formula & symmetry & case & functional & remark & formation energy [eV per atom] \\
\hline
B0.933V0.067N & P63/mmc & random alloy & r2SCAN+rVV10 & - & -1.26 \\
Au$_{2}$Hf$_{4}$Zn & Cmmm, #65 & - & r2SCAN & - & -0.30 \\
Ba$_{2}$GaSn$_{4}$ & P2$_{1}$/m, #11 & - & r2SCAN & - & -0.52 \\
Nb2MnIr5 & Amm2 & - & r2SCAN & - & -0.61 \\
Fe$_{2}$O$_{8}$Zn$_{5}$ & R3m, #160 & - & r2SCAN+U & - & -1.67 \\
Zr6SeS3 & Amm2 & - & r2SCAN+rVV10 & - & -1.43 \\
C7H8P4Te & P21 & - & HSE06+D3(BJ) & doubtful: it includes the strain energy of another functional's geometry & 0.18 \\
YBi2SbTe6 & P2/m & - & r2SCAN+rVV10 & - & -0.57 \\